First-principles data

crystal & space group & method & theoretical separation of the self-trapped hole level from the CBM (any SOC correction included in the gap) [eV] \\
\hline
zinc hydroxyfluoride & Pnma & derived from HSE06, and from the study of self-trapping (r2SCAN, with the carrier's self-interaction removed), with any spin-orbit correction & 3.11 \\